At the DFT (r2SCAN) level, VNi$_{4}$Zn$_{3}$ in P4/mmm, No. 123 shows a bulk modulus of 182 GPa. According to r²SCAN+rVV10, 2L-Al$_{2}$Si$_{2}$O$_{5}$(OH)$_{4}$ (SG 1) has a gap between the layers' outermost nuclei of 1.69 Å. At the DFT (r2SCAN) level, Ca$_{3}$Zn$_{9}$Al$_{2}$(011) in Immm, No. 71 (terminated by a half layer of Zn, with Zn and CaZnAl beneath) shows an outer atoms move out from slab middle (Zn) of -0.43 Å. According to PET-OMat-S (machine-learned potential), AgSnAs in C2 has a lowest optical phonon at the zone centre (negative if imaginary) of 29.74 cm⁻¹. According to DFT (r2SCAN), MnNiAu in Imm2, No. 44 has a plasma frequency of 3.67 eV, a rms Fermi velocity of 4.76 ×10⁵ m/s, a resistivity times mean free path of 18.7 ×10⁻¹⁶ Ω m², a lowest plasma frequency of 2.30 eV, a highest plasma frequency of 4.40 eV and a resistivity times mean free path along best axis of 14.2 ×10⁻¹⁶ Ω m². According to r²SCAN+U, MgFeF$_{5}$ in P2$_{1}$/c, No. 14 (calculated at 300 K) has a lattice thermal conductivity (a) of 2.4 W/(m K), a lattice thermal conductivity (b) of 2.6 W/(m K) and a lattice thermal conductivity (c) of 2.0 W/(m K). At the r²SCAN with hybrid band edges level, a-Ti$_{0.8}$Zr$_{0.2}$O$_{2}$/GaN (remark: a learned potential made the glass) shows a hole barrier of 0.863 eV. At the r²SCAN+rVV10 level, a film of NbP (101) on ZnAl$_{2}$O$_{4}$ (110) shows a shortest distance across of 1.95 Å and an interface dipole of -0.48 eV.